Simulation summary

r²SCAN gives trigonal Ag₁₂Ba₂Sb₇ in P3̄ a Ba-5d N(EF) per eV per Ba atom of 0.24, an Ag-4d N(EF) per eV per Ag atom of 0.084, a Sb-5s N(EF) per eV per Sb atom of 0.027 and a Sb-5p N(EF) per eV per Sb atom of 0.67.
r2SCAN+rVV10 predicts that InN(101̄0) (P6₃mc) with a Ti₃Se₄(112̄0) (P6₃/m) overlayer (remark: this method failed a lab check: work of separation) has a W_sep of 1.24 J m⁻².
r²SCAN predicts that rhombohedral AsGa₇N₆ in R3 has a heat of formation of -0.47 eV per atom.
PBEsol predicts that tetragonal Al₂SrTe₄ (100) in I422 (16.4 Å film) has a surface energy per unit area of 0.21 J m⁻².
r²SCAN predicts that triclinic MoNb₂O₈ in P1 has a mass density of 4.39 g/cc, an energy relative to competing phases of 14 meV atom⁻¹ and a cohesive energy of the solid of 6.33 eV per atom.
r2SCAN+rVV10 with HSE06 band edges predicts that O_Sb in rhombohedral CdGa₄Sb₄Se in R3m (site 3a at 0 0 0.95) has a ZPL (e⁻ capture at q = 0) of 0.53 eV, a Franck–Condon relaxation energy on electron trapping by the 0 charge state of 0.37 eV, a ⟨ħω⟩ (e⁻ capture, initial q = 0) of 9 meV, a Huang–Rhys factor S (lower bound, electron capture, q = 0) of 41.1 and a classical activation energy for non-radiative electron capture by a centre of charge 0 of 0.02 eV.
r²SCAN gives tetragonal IrMn₃ in I4/mmm (remark: doubtful) an average DOS within approximately ±0.2 eV of the Fermi level of 0.642 states/eV per atom, a spin polarization near the Fermi level of 27.96 % and a largest on-site spin moment of 2.993 μ_B. Measurements on IrMn3 (L12 (AuCu3 type), Pm-3m) find an ordered moment of 2.6 μB (for Mn).
HSE06 gives tetragonal CsTe₄Y in P4/nbm a computed smallest direct band-gap energy Eg,dir of 1.48 eV, a bandgap calculated with spin–orbit coupling (SOC) of 0.65 eV and a computed spin-orbit-corrected direct band-gap energy of 1.42 eV.